When TiRu2CN2 [Cm, No. 8] is calculated with HSE06 hybrid DFT (remark: doubtful: it relaxed to a cell whose proportions differ from the given one's by over 8%), the cell volume is 121.7 Å³ and the number of atoms in the cell is 12.

When C3H20N4Se10 [Fmm2] is calculated with PET-OMAD-S+D3(BJ) (machine-learned potential), the cell volume is 2108 Å³ and the number of formula units Z is 4.

We ran optPBE-vdW on FeNiAu2 [P4mm] and found that its conventional cell volume is 60.15 Å³ and its number of atoms in the cell is 4.

We ran DFT (PBEsol) on TlAlPo2 [I4/mcm, No. 140] and found that its unit cell volume is 505.4 Å³, its number of formula units Z is 4 and its volume per atom is 31.59 Å³.

When Ta5VRhSb [Pmm2, No. 25] is calculated with SevenNet-l3i5 (machine-learned potential), the volume of the conventional unit cell is 140.7 Å³, the number of atoms in the cell is 8 and the volume per atom is 17.58 Å³.

We ran DFT (PBEsol) on CrTiCN [Cm] and found that its conventional cell volume is 71.78 Å³ and its number of atoms in the cell is 8.

When VCo3Si4 [R3] is calculated with SevenNet-l3i5 (machine-learned potential), the unit cell volume (hexagonal axes, Z = 3) is 279.9 Å³.

When Ru4Ir [Cm, No. 8] is calculated with MACE-MPA-0 (machine-learned potential), the unit cell volume is 279.4 Å³, the number of atoms in the cell is 20 and the volume per atom is 13.97 Å³.

When Fe3CoPdCu [Amm2, No. 38] is calculated with EAM (force field), the cell volume V (Z = 2) is 147.9 Å³ and the volume per atom is 12.32 Å³.

When Ti4MoC5 [I4/m] is calculated with r2SCAN meta-GGA, the unit-cell volume (20 atoms) is 202.2 Å³ and the volume per atom is 10.11 Å³.

We ran HSE12s on VNi2Si2 [I4/mmm, No. 139] (remark: doubtful) and found that its volume of the unit cell is 125.3 Å³, its number of formula units Z is 2 and its volume per atom is 12.53 Å³.

We ran AM05 on Sr2CaLaIr [P4/mmm, No. 123] and found that its unit cell volume (Z = 1) is 195.8 Å³ and its volume per atom is 39.16 Å³.

We ran PET-MAD-S 1.6 (machine-learned potential) on InB3N2Sb2 [P-4m2] and found that its unit-cell volume (8 atoms) is 113.9 Å³.

We ran HSE06 hybrid DFT on BeNa2SiSe4 [I-4, No. 82] and found that its unit-cell volume (Z = 2) is 376.9 Å³.

We ran r2SCAN meta-GGA on Pb2CGe [R3m, No. 160] and found that its volume of the unit cell (hexagonal axes, 24 atoms) is 602.0 Å³ and its volume per atom is 25.08 Å³.

When body-centered cubic TeF6 is calculated with rev-vdW-DF2 (remark: doubtful: two programs disagree under rev-vdW-DF2), the cell volume is 272.4 Å³, the number of atoms in the cell is 14 and the volume per atom is 19.46 Å³.